Computed values

We ran HISS+SOC on monoclinic ordered W0.8Mo0.2S1.2Te0.8 (Cm, no. 8) and found that its conduction-band effective mass is 0.63 m0.

When trigonal HfSrB2C2 (P-3m1, no. 164) is calculated with r²SCAN, the atomic volume is 10 Å³ per atom.

We ran r2SCAN + spin-orbit coupling on orthorhombic TlNaSe (Pnma, no. 62) and found that its r²SCAN bandgap including SOC is 1.20 eV.

When orthorhombic OsScB2 (Pnma, no. 62) is calculated with r²SCAN, the absolute value of eQV_zz/h at the boron nucleus is 0.557 MHz and the max. NQR freq. (B) is 0.295 MHz.

We ran r²SCAN on Ni10Ge2SbO16 (R-3m) and found that its atomic volume is 10 Å³ per atom.

We ran r²SCAN on InRuO4 (P21/c) (at 600 K) and found that its upper cut-off frequency enclosing 50% of the integrated spectral thermal conductivity κ(ω) for 100 nm grains is 88 cm-1 and its upper cut-off frequency enclosing 90% of the integrated spectral thermal conductivity κ(ω) for 100 nm grains is 253 cm-1.

We ran r2SCAN+rVV10 on the Fm-3m Au(111)/P6_3/mmc Zr(0001) interface and found that its interfacial work of separation is 3.67 J/m², its minimum distance across the interface d_min is 2.73 angstrom and its interfacial contact potential is 0.86 eV.

We ran r²SCAN on orthorhombic In2ZnBa3 (Cmmm, no. 65) and found that its hyperbolic bandwidth is 0.00 eV and its average interband dielectric loss factor ε″ over the 800–2500 nm band is 29.

We ran PBEsol on trigonal PtIrBa2O6 (P-3m1, no. 164) and found that its atomic volume is 15 Å³ per atom.

When hexagonal Pb3Au2 (P6_3/mmc, no. 194) (+0.5% biaxial strain in the (0001) plane) is calculated with r²SCAN, the lattice strain Δd/d0 of the (0001) planes is -0.858 %.

We ran r2SCAN+rVV10 on monoclinic RhCuF5 (C2/c, no. 15) and found that its calculated electronic band gap is 0.7 eV.

When trigonal Au2TlNaTe2 (P-3m1, no. 164) is calculated with r2SCAN+rVV10, the imaginary part of the interband dielectric function at 3 eV is 14 and the imaginary part of the interband dielectric function at 5 eV is 7.9.

When Bi2TeS5 (Cmcm) is calculated with r2SCAN + spin-orbit coupling (remark: The undoped crystal's own electrons and holes change the coefficient by 10 μV/K or more up to 10¹⁹ per cm³ at 600 K and up to 10²⁰ at 900 K, and the second set's often at heavier doping and lower temperature too. Those values, of which some even have their sign reversed, hang on the gap, and on giving electrons and holes the same relaxation time. r2SCAN usually makes a gap too narrow. HSE06 gives these bands a gap of 0.59 eV), the Seebeck coefficient along c at zero doping and T = 300 K is -372 μV/K, the Seebeck coefficient along c at zero doping and T = 600 K is -211 μV/K and the Seebeck coefficient along c at zero doping and T = 900 K is -124 μV/K.

When ErBO3 (C2/c) (at 300 K) is calculated with r²SCAN, the single-grain lattice thermal conductivity κl (a axis, 100 nm grain) is 3.0 W/(m·K), the single-grain lattice thermal conductivity κl (b axis, 100 nm grain) is 2.7 W/(m·K) and the κL ∥ c (within one 100 nm grain) is 3.5 W/(m·K).

When a monoclinic MgCuLaS3(001) slab (P2_1/m, no. 11) (S termination above MgS) is calculated with r²SCAN, the surface energy per unit area is 0.5 J/m².

We ran r2SCAN+U+rVV10 on hexagonal nickel dioxide (P6_3mc, no. 186) (at 600 K) and found that its a-axis phonon thermal conductivity κph is 170 W/(m·K), its lattice thermal conductivity κl in the b direction is 170 W/(m·K) and its κL along c is 1.7 W/(m·K).